First-principles data

1. ordered Hf$_{0.5}$Ti$_{0.5}$Ge [R$\bar{3}$m]: PET-OMAD-S (machine-learned potential) volume of the unit cell (hexagonal axes) 215.8 Å³, number of atoms in the cell 12